{"formula": "B2 AlRu", "sg": "Pm-3m", "xc": "PET-OMat-S (machine-learned potential)", "unit cell volume [Å³]": 27.14, "number of formula units Z": 1, "volume per atom [Å³]": 13.57}
{"formula": "Zr₂TiB₆", "sg": "Pbam", "xc": "DFT-r2SCAN", "volume of the unit cell [Å³]": 357.8, "number of formula units Z": 4}